{"formula": "MgCd2GeTe2Se2", "sg": "R3m", "xc": "r2SCAN+rVV10", "calculated minimum direct energy gap [eV]": 1.23}
{"formula": "Sr2MgPd4Sb3", "sg": "P-4m2", "case": "+3.6% biaxial strain in the (100) plane", "xc": "DFT-LDA", "electronic density of states near the Fermi level (within about 0.2 eV) [states/eV per atom]": 0.472}
{"formula": "Au2BaGeS4", "sg": "I222", "xc": "r2SCAN+rVV10", "nearest-neighbour bond length d(Ge–S) [Å]": 2.24, "nearest-neighbour bond length d(Au–S) [Å]": 2.33, "nearest-neighbour bond length d(Ba–S) [Å]": 3.26}
{"formula": "AlIr2Zr2", "sg": "Immm", "xc": "DFT (r2SCAN)", "elastic constant C44 [GPa]": 32.5, "elastic constant C55 [GPa]": 50.3, "elastic constant C66 [GPa]": 43.7}